Compound	Symmetry	Functional	Result
Al3In3SbP2As3	No. 157	r2SCAN+D3(BJ)	cell volume (Z = 1) 303.3 Å³; volume per atom 25.28 Å³
Zn4Mg6Sr	No. 187	HSE06 hybrid DFT	cell volume 240.1 Å³; number of formula units Z 1
PmMg4Zn2	Fmmm	r2SCAN meta-GGA	cell volume (28 atoms) 595.8 Å³
CoVP2O8	No. 11	r2SCAN+U	cell volume 274.8 Å³; number of atoms in the cell 24; volume per atom 11.45 Å³
Al2BaGe2	No. 164	r2SCAN meta-GGA	cell volume 124.1 Å³; number of formula units Z 1
ZrVP3O12	No. 161	r2SCAN meta-GGA	cell volume (hexagonal axes, 102 atoms) 1420 Å³; volume per atom 13.92 Å³
LaB6	Pm-3m	DFT (PBEsol)	cell volume (7 atoms) 70.42 Å³
TiTlAuAg2Te4	No. 111	HSE06 hybrid DFT	cell volume (Z = 1) 304.6 Å³
ScCsO2	No. 122	r2SCAN+rVV10	cell volume 325.4 Å³; number of formula units Z 4
B2 ZnSc	No. 221	r2SCAN+rVV10	cell volume (2 atoms) 36.54 Å³
Fe2O13N4	No. 15	r2SCAN+U+rVV10	cell volume (Z = 4) 950.8 Å³
BiSc5Te4	No. 71	PET-MAD-S 1.6 (machine-learned potential)	cell volume 515.1 Å³; number of atoms in the cell 20
elpasolite Cs2NaYBr6	Fm-3m	PET-OMAD-S+D3(BJ) (machine-learned potential)	cell volume (Z = 4) 1337 Å³; volume per atom 33.41 Å³
Ta2MoO6	P-31m	r2SCAN+U	cell volume 107.2 Å³; number of atoms in the cell 9
Cr5VTa2Ti	No. 164	r2SCAN meta-GGA	cell volume (Z = 2) 247.0 Å³; volume per atom 13.72 Å³
Na2PbUF8	Pmmm	r2SCAN+U	cell volume (Z = 1) 180.0 Å³
wurtzite SiGe	-	DFT (PBEsol)	cell volume 85.66 Å³; number of formula units Z 2
Th	Fm-3m	r2SCAN meta-GGA	cell volume 127.7 Å³; number of atoms in the cell 4; volume per atom 31.92 Å³
BeSiN2	No. 29	PET-OMAD-S (machine-learned potential)	cell volume (16 atoms) 135.8 Å³
AlNi2W	No. 194	WC	cell volume (Z = 2) 102.3 Å³
Fe4Ac3LaO12	No. 155	r2SCAN+U	cell volume (hexagonal axes) 754.2 Å³; number of formula units Z 3
AgTaO3	C2/m	CHGNet 0.3.0 (machine-learned potential)	cell volume 280.9 Å³; number of atoms in the cell 20; volume per atom 14.05 Å³
WLu6O12	No. 148	r2SCAN meta-GGA	cell volume (hexagonal axes) 727.9 Å³; number of formula units Z 3
ScSiO3	No. 14	r2SCAN meta-GGA	cell volume 471.6 Å³; number of formula units Z 8
CuCl2	No. 166	PBE+D3(BJ)	cell volume (hexagonal axes) 175.6 Å³; number of formula units Z 3
TaInBa2O6	No. 123	DFT (PBE)	cell volume (10 atoms) 148.2 Å³; volume per atom 14.82 Å³
Ga6In2Te3Se5	No. 156	PBE+D3(BJ)	cell volume 443.7 Å³; number of atoms in the cell 16
InMg6LiO8	No. 123	PET-OMat-S+D3(BJ) (machine-learned potential)	cell volume (16 atoms) 156.7 Å³
FeRuP3	Pmn21	r2SCAN+rVV10	cell volume (80 atoms) 1055 Å³
CsIrGe	I4/mmm	r2SCAN meta-GGA	cell volume (Z = 4) 451.3 Å³
ThCr2Si2-type SrPd2Sb2	I4/mmm	r2SCAN meta-GGA	cell volume (Z = 2) 237.9 Å³
CuK2Sb	No. 63	r2SCAN meta-GGA	cell volume 519.7 Å³; number of formula units Z 4